DFT (r2SCAN) gives NbNaO₃ (space group R3c) a powder SHG coefficient of 15.0 pm/V, a largest nonlinear optical coefficient d with fundamental and second harmonic polarised in the same direction of 19.9 pm/V and a nonlinear optical Miller delta δM of 0.280 pm/V.